{"compound": "Pb₄SnSe₅", "space_group": "R3̄m, No. 166", "method": "PET-OMAD-S (machine-learned potential)", "cell volume (hexagonal axes) [Å³]": 840.7, "number of formula units Z": 3, "volume per atom [Å³]": 28.02}
{"compound": "TiTa₅C₃", "space_group": "R3, No. 146", "method": "r2SCAN", "cell volume (hexagonal axes, 27 atoms) [Å³]": 369.3}
{"compound": "Ni₃(AsO₄)₂", "space_group": "Cmce, No. 64", "method": "r²SCAN+U", "cell volume (52 atoms) [Å³]": 546.5}
{"compound": "Zn₂Te₃O₈", "space_group": "C2/c, No. 15", "method": "r²SCAN+D4", "cell volume (52 atoms) [Å³]": 753.5}
{"compound": "Ba₂Si", "space_group": "Cmcm, No. 63", "method": "PBE", "cell volume [Å³]": 497.4, "number of atoms in the cell": 12}
{"compound": "Ni3Pt", "space_group": "Imm2", "method": "r2SCAN", "cell volume (8 atoms) [Å³]": 96.16, "volume per atom [Å³]": 12.02}
{"compound": "CaCrSb", "space_group": "P-62m", "method": "r²SCAN+rVV10", "cell volume (Z = 3) [Å³]": 216.8}
{"compound": "CdTe", "space_group": "Pnnm, No. 58", "method": "r²SCAN+rVV10", "cell volume [Å³]": 837.6, "number of formula units Z": 12}
{"compound": "CoNb₂O₆", "space_group": "C2/m, No. 12", "method": "PBE", "cell volume (Z = 2) [Å³]": 228.4}
{"compound": "InB₂N₂Sb", "space_group": "Cm, No. 8", "method": "LDA", "cell volume [Å³]": 234.3, "number of atoms in the cell": 12}
{"compound": "Y2MnSe4", "space_group": "Fd-3m", "method": "PBE", "cell volume (56 atoms) [Å³]": 1560}
{"compound": "Pd₇Tl", "space_group": "Fm3̄m, No. 225", "method": "r²SCAN+D3(BJ)", "cell volume (32 atoms) [Å³]": 493.2, "volume per atom [Å³]": 15.41}